Computed values

With HSE06+SOC, we obtain for electrons in zinc-blende CdSe (F-43m) a maximum power factor divided by relaxation time at 300 K of 1.3 ×10¹⁰ W/(m K² s), a maximum power factor divided by relaxation time at 600 K of 3.6 ×10¹⁰ W/(m K² s) and a maximum power factor divided by relaxation time at 900 K of 6.5 ×10¹⁰ W/(m K² s). With r2SCAN+U, we obtain for Cr4OF11 (P1) an effective mass of electrons of 46.00 mₑ. With r2SCAN+U, we obtain for rhombohedral Cl₁₈In₂Nb₆V (R3̄, rhombohedral) a Nb NQCC (absolute value) of 55.3 MHz, a frequency of the uppermost Nb NQR line of 9.22 MHz, an electric field gradient V_zz at V of -0.143 ×10²¹ V/m², an EFG asymmetry parameter η at the V site of 0.00, a V NQCC (absolute value) of 0.180 MHz and a frequency of the uppermost V NQR line of 0.039 MHz. With DFT (r2SCAN), we obtain for PrZn11 (I41/amd) a shear modulus μ of 58.1 GPa, an elastic modulus (E) of 145 GPa, a Poisson ratio of 0.24, a calculated density of 7.65 g cm⁻³, a modulus of hydrostatic compression of 94.2 GPa and an A^U of 0.04. As measured, it has a density of 7.35 g/cm³ (BaCd11 type, X-ray density, X-ray powder diffraction).